Calculated properties

calcium cyanamide in R-3m, at 300 K by r2SCAN meta-GGA → lattice contribution to the thermal conductivity parallel to a 16 W/(m·K), b-axis lattice thermal conductivity 16 W/(m·K), c-axis phonon thermal conductivity kph 16 W/(m·K)
Hg1 O7 Rb2 V2 in R-3m by r2SCAN meta-GGA → hole effective mass mh* in the (001) plane 3.7 m_e, hole effective mass along c 4.9 m_e
SrZrF6 in Cmme, (111) surface by r2SCAN meta-GGA → E_surf 0.56 J/m^2
ordered W0.25Mo0.75Se2 in P-6m2 by r2SCAN+rVV10 → elastic constant C11 190 GPa, elastic constant C12 45.2 GPa, elastic constant C13 11.3 GPa, elastic constant C33 47.9 GPa, elastic constant C44 15.7 GPa